Simulation summary

Within r2SCAN, Ba2CuZnSn2 (P-6m2) is found to have an intraband plasma frequency of 3.04 eV, a root mean square (RMS) electron velocity on the Fermi surface of 6.00 ×10⁵ m/s, a resistivity–mean free path product (ρλ) of 35.3 ×10⁻¹⁶ Ω m², a lowest Drude plasma frequency of 0.32 eV, a Drude plasma energy (maximum over directions) of 3.71 eV and a ρλ along the most favorable axis of 23.7 ×10⁻¹⁶ Ω m². V3Ni4Si4 (Immm) was studied in r2SCAN, where its intraband plasma frequency equals 1.57 eV, its root mean square (RMS) electron velocity on the Fermi surface equals 1.74 ×10⁵ m/s, its resistivity–mean free path product (ρλ) equals 36.1 ×10⁻¹⁶ Ω m², its lowest Drude plasma frequency equals 1.07 eV, its Drude plasma energy (maximum over directions) equals 1.95 eV and its ρλ along the most favorable axis equals 23.1 ×10⁻¹⁶ Ω m². Within r2SCAN, Hf5ZrZn6 (Immm) is found to have an intraband plasma frequency of 2.47 eV, a root mean square (RMS) electron velocity on the Fermi surface of 4.33 ×10⁵ m/s, a resistivity–mean free path product (ρλ) of 36.6 ×10⁻¹⁶ Ω m², a lowest Drude plasma frequency of 2.37 eV, a Drude plasma energy (maximum over directions) of 2.54 eV and a ρλ along the most favorable axis of 34.6 ×10⁻¹⁶ Ω m². Within r2SCAN, ZrCuSi (P4/nmm) is found to have an intraband plasma frequency of 4.72 eV, a root mean square (RMS) electron velocity on the Fermi surface of 6.12 ×10⁵ m/s, a resistivity–mean free path product (ρλ) of 13.8 ×10⁻¹⁶ Ω m², a lowest Drude plasma frequency of 4.51 eV, a Drude plasma energy (maximum over directions) of 4.81 eV and a ρλ along the most favorable axis of 13.7 ×10⁻¹⁶ Ω m². GaAl2 (Fddd) was studied in r2SCAN, where its intraband plasma frequency equals 11.04 eV, its root mean square (RMS) electron velocity on the Fermi surface equals 14.7 ×10⁵ m/s, its resistivity–mean free path product (ρλ) equals 6.14 ×10⁻¹⁶ Ω m², its lowest Drude plasma frequency equals 10.54 eV, its Drude plasma energy (maximum over directions) equals 11.30 eV and its ρλ along the most favorable axis equals 5.85 ×10⁻¹⁶ Ω m². ScPdZn2 (Fm-3m) was studied in r2SCAN, where its intraband plasma frequency equals 5.33 eV, its root mean square (RMS) electron velocity on the Fermi surface equals 6.69 ×10⁵ m/s and its resistivity–mean free path product (ρλ) equals 11.8 ×10⁻¹⁶ Ω m². Within r2SCAN, Fe2C2N3H3F5 (C2/c) is found to have an intraband plasma frequency of 0.62 eV, a root mean square (RMS) electron velocity on the Fermi surface of 1.05 ×10⁵ m/s, a resistivity–mean free path product (ρλ) of 143 ×10⁻¹⁶ Ω m², a lowest Drude plasma frequency of 0.03 eV, a Drude plasma energy (maximum over directions) of 0.84 eV and a ρλ along the most favorable axis of 78.2 ×10⁻¹⁶ Ω m². Within r2SCAN, HfZrMoCu (F-43m) is found to have an intraband plasma frequency of 4.68 eV, a root mean square (RMS) electron velocity on the Fermi surface of 4.73 ×10⁵ m/s and a resistivity–mean free path product (ρλ) of 10.8 ×10⁻¹⁶ Ω m². Within r2SCAN, CrRh6In5 (Cmmm) is found to have an intraband plasma frequency of 2.55 eV, a root mean square (RMS) electron velocity on the Fermi surface of 3.43 ×10⁵ m/s, a resistivity–mean free path product (ρλ) of 29.2 ×10⁻¹⁶ Ω m², a lowest Drude plasma frequency of 2.40 eV, a Drude plasma energy (maximum over directions) of 2.77 eV and a ρλ along the most favorable axis of 26.9 ×10⁻¹⁶ Ω m². Within r2SCAN, Mn3NiP2 (Pmc21) is found to have an intraband plasma frequency of 1.48 eV, a root mean square (RMS) electron velocity on the Fermi surface of 2.63 ×10⁵ m/s, a resistivity–mean free path product (ρλ) of 61.9 ×10⁻¹⁶ Ω m², a lowest Drude plasma frequency of 0.78 eV, a Drude plasma energy (maximum over directions) of 1.84 eV and a ρλ along the most favorable axis of 42.2 ×10⁻¹⁶ Ω m². Within r2SCAN, La2Co3 (Fdd2) is found to have an intraband plasma frequency of 1.53 eV, a root mean square (RMS) electron velocity on the Fermi surface of 2.08 ×10⁵ m/s, a resistivity–mean free path product (ρλ) of 50.2 ×10⁻¹⁶ Ω m², a lowest Drude plasma frequency of 1.43 eV, a Drude plasma energy (maximum over directions) of 1.67 eV and a ρλ along the most favorable axis of 45.9 ×10⁻¹⁶ Ω m². Zr5Mo (P4/mmm) was studied in r2SCAN, where its intraband plasma frequency equals 4.89 eV, its root mean square (RMS) electron velocity on the Fermi surface equals 3.64 ×10⁵ m/s, its resistivity–mean free path product (ρλ) equals 8.01 ×10⁻¹⁶ Ω m², its lowest Drude plasma frequency equals 3.41 eV, its Drude plasma energy (maximum over directions) equals 5.49 eV and its ρλ along the most favorable axis equals 6.34 ×10⁻¹⁶ Ω m². Y2Pd3ZnGe4 (P-4m2) was studied in r2SCAN, where its intraband plasma frequency equals 4.52 eV, its root mean square (RMS) electron velocity on the Fermi surface equals 6.93 ×10⁵ m/s, its resistivity–mean free path product (ρλ) equals 17.3 ×10⁻¹⁶ Ω m², its lowest Drude plasma frequency equals 3.86 eV, its Drude plasma energy (maximum over directions) equals 4.82 eV and its ρλ along the most favorable axis equals 15.5 ×10⁻¹⁶ Ω m². Within r2SCAN, Mg4In2Ga5 (P2/m) is found to have an intraband plasma frequency of 7.11 eV, a root mean square (RMS) electron velocity on the Fermi surface of 10.2 ×10⁵ m/s, a resistivity–mean free path product (ρλ) of 10.7 ×10⁻¹⁶ Ω m², a lowest Drude plasma frequency of 6.08 eV, a Drude plasma energy (maximum over directions) of 8.30 eV and a ρλ along the most favorable axis of 8.51 ×10⁻¹⁶ Ω m². Mg5Ag4Bi (P4/mmm) was studied in r2SCAN, where its intraband plasma frequency equals 6.40 eV, its root mean square (RMS) electron velocity on the Fermi surface equals 10.5 ×10⁵ m/s, its resistivity–mean free path product (ρλ) equals 13.5 ×10⁻¹⁶ Ω m², its lowest Drude plasma frequency equals 5.35 eV, its Drude plasma energy (maximum over directions) equals 6.87 eV and its ρλ along the most favorable axis equals 11.9 ×10⁻¹⁶ Ω m². Sr2Ag5Al3 (Ibam) was studied in r2SCAN, where its intraband plasma frequency equals 3.32 eV, its root mean square (RMS) electron velocity on the Fermi surface equals 4.99 ×10⁵ m/s, its resistivity–mean free path product (ρλ) equals 24.6 ×10⁻¹⁶ Ω m², its lowest Drude plasma frequency equals 2.71 eV, its Drude plasma energy (maximum over directions) equals 3.92 eV and its ρλ along the most favorable axis equals 19.2 ×10⁻¹⁶ Ω m². monoclinic CoGe was studied in r2SCAN, where its intraband plasma frequency equals 4.42 eV, its root mean square (RMS) electron velocity on the Fermi surface equals 4.51 ×10⁵ m/s, its resistivity–mean free path product (ρλ) equals 12.1 ×10⁻¹⁶ Ω m², its lowest Drude plasma frequency equals 2.39 eV, its Drude plasma energy (maximum over directions) equals 6.53 eV and its ρλ along the most favorable axis equals 6.06 ×10⁻¹⁶ Ω m². La2Cu2Au (C2/m) was studied in r2SCAN, where its intraband plasma frequency equals 3.13 eV, its root mean square (RMS) electron velocity on the Fermi surface equals 3.50 ×10⁵ m/s, its resistivity–mean free path product (ρλ) equals 18.9 ×10⁻¹⁶ Ω m², its lowest Drude plasma frequency equals 2.64 eV, its Drude plasma energy (maximum over directions) equals 3.63 eV and its ρλ along the most favorable axis equals 14.5 ×10⁻¹⁶ Ω m². Ca2MgRh2Sn3 (Cm) was studied in r2SCAN, where its intraband plasma frequency equals 3.72 eV, its root mean square (RMS) electron velocity on the Fermi surface equals 5.22 ×10⁵ m/s, its resistivity–mean free path product (ρλ) equals 19.5 ×10⁻¹⁶ Ω m², its lowest Drude plasma frequency equals 3.07 eV, its Drude plasma energy (maximum over directions) equals 4.49 eV and its ρλ along the most favorable axis equals 13.7 ×10⁻¹⁶ Ω m². Within r2SCAN, CoNiPd (I4mm) is found to have an intraband plasma frequency of 6.49 eV, a root mean square (RMS) electron velocity on the Fermi surface of 5.20 ×10⁵ m/s, a resistivity–mean free path product (ρλ) of 7.48 ×10⁻¹⁶ Ω m², a lowest Drude plasma frequency of 5.73 eV, a Drude plasma energy (maximum over directions) of 6.84 eV and a ρλ along the most favorable axis of 6.11 ×10⁻¹⁶ Ω m². Within r2SCAN+rVV10, AgNbTe2 (Cm) is found to have an intraband plasma frequency of 1.66 eV, a root mean square (RMS) electron velocity on the Fermi surface of 3.31 ×10⁵ m/s, a resistivity–mean free path product (ρλ) of 64.8 ×10⁻¹⁶ Ω m², a lowest Drude plasma frequency of 0.87 eV, a Drude plasma energy (maximum over directions) of 2.32 eV and a ρλ along the most favorable axis of 38.6 ×10⁻¹⁶ Ω m². Mo3MnB3 (Cmcm) was studied in r2SCAN, where its intraband plasma frequency equals 3.59 eV, its root mean square (RMS) electron velocity on the Fermi surface equals 3.54 ×10⁵ m/s, its resistivity–mean free path product (ρλ) equals 14.7 ×10⁻¹⁶ Ω m², its lowest Drude plasma frequency equals 3.43 eV, its Drude plasma energy (maximum over directions) equals 3.79 eV and its ρλ along the most favorable axis equals 12.9 ×10⁻¹⁶ Ω m². Within r2SCAN, YPt2Al2 (I4/mmm) is found to have an intraband plasma frequency of 6.18 eV, a root mean square (RMS) electron velocity on the Fermi surface of 7.36 ×10⁵ m/s, a resistivity–mean free path product (ρλ) of 9.78 ×10⁻¹⁶ Ω m², a lowest Drude plasma frequency of 5.02 eV, a Drude plasma energy (maximum over directions) of 6.68 eV and a ρλ along the most favorable axis of 8.15 ×10⁻¹⁶ Ω m². Sc10Ge3Te3 (P-62m) was studied in r2SCAN, where its intraband plasma frequency equals 2.05 eV, its root mean square (RMS) electron velocity on the Fermi surface equals 2.56 ×10⁵ m/s, its resistivity–mean free path product (ρλ) equals 33.6 ×10⁻¹⁶ Ω m², its lowest Drude plasma frequency equals 1.79 eV, its Drude plasma energy (maximum over directions) equals 2.51 eV and its ρλ along the most favorable axis equals 24.5 ×10⁻¹⁶ Ω m². Within r2SCAN, Pd4AgBi (C2/m) is found to have an intraband plasma frequency of 5.11 eV, a root mean square (RMS) electron velocity on the Fermi surface of 6.59 ×10⁵ m/s, a resistivity–mean free path product (ρλ) of 13.1 ×10⁻¹⁶ Ω m², a lowest Drude plasma frequency of 4.45 eV, a Drude plasma energy (maximum over directions) of 5.63 eV and a ρλ along the most favorable axis of 10.9 ×10⁻¹⁶ Ω m². CaZr2Ir2 (I4/mmm) was studied in r2SCAN, where its intraband plasma frequency equals 3.80 eV, its root mean square (RMS) electron velocity on the Fermi surface equals 4.20 ×10⁵ m/s, its resistivity–mean free path product (ρλ) equals 15.7 ×10⁻¹⁶ Ω m², its lowest Drude plasma frequency equals 3.24 eV, its Drude plasma energy (maximum over directions) equals 4.71 eV and its ρλ along the most favorable axis equals 11.0 ×10⁻¹⁶ Ω m². Within r2SCAN, Ni6Al2B (Fm-3m) is found to have an intraband plasma frequency of 3.54 eV, a root mean square (RMS) electron velocity on the Fermi surface of 3.00 ×10⁵ m/s and a resistivity–mean free path product (ρλ) of 13.6 ×10⁻¹⁶ Ω m². Within r2SCAN, LaMoFe11 (Imm2) is found to have an intraband plasma frequency of 2.06 eV, a root mean square (RMS) electron velocity on the Fermi surface of 1.87 ×10⁵ m/s, a resistivity–mean free path product (ρλ) of 24.3 ×10⁻¹⁶ Ω m², a lowest Drude plasma frequency of 1.83 eV, a Drude plasma energy (maximum over directions) of 2.29 eV and a ρλ along the most favorable axis of 20.5 ×10⁻¹⁶ Ω m². Within r2SCAN, Ca3Au9In2 (Immm) is found to have an intraband plasma frequency of 4.67 eV, a root mean square (RMS) electron velocity on the Fermi surface of 7.79 ×10⁵ m/s, a resistivity–mean free path product (ρλ) of 18.8 ×10⁻¹⁶ Ω m², a lowest Drude plasma frequency of 4.26 eV, a Drude plasma energy (maximum over directions) of 4.93 eV and a ρλ along the most favorable axis of 16.9 ×10⁻¹⁶ Ω m². Within r2SCAN, PdPt3Ga2 (Pmc21) is found to have an intraband plasma frequency of 4.15 eV, a root mean square (RMS) electron velocity on the Fermi surface of 4.76 ×10⁵ m/s, a resistivity–mean free path product (ρλ) of 15.0 ×10⁻¹⁶ Ω m², a lowest Drude plasma frequency of 3.33 eV, a Drude plasma energy (maximum over directions) of 4.62 eV and a ρλ along the most favorable axis of 12.8 ×10⁻¹⁶ Ω m². Within r2SCAN, Sc2MgZr4 (Cmmm) is found to have an intraband plasma frequency of 2.78 eV, a root mean square (RMS) electron velocity on the Fermi surface of 2.45 ×10⁵ m/s, a resistivity–mean free path product (ρλ) of 17.3 ×10⁻¹⁶ Ω m², a lowest Drude plasma frequency of 1.95 eV, a Drude plasma energy (maximum over directions) of 3.14 eV and a ρλ along the most favorable axis of 13.6 ×10⁻¹⁶ Ω m². Cu3Pt3Te8 (R-3m) was studied in r2SCAN+rVV10, where its intraband plasma frequency equals 2.78 eV, its root mean square (RMS) electron velocity on the Fermi surface equals 3.68 ×10⁵ m/s, its resistivity–mean free path product (ρλ) equals 25.6 ×10⁻¹⁶ Ω m², its lowest Drude plasma frequency equals 2.48 eV, its Drude plasma energy (maximum over directions) equals 2.92 eV and its ρλ along the most favorable axis equals 23.9 ×10⁻¹⁶ Ω m².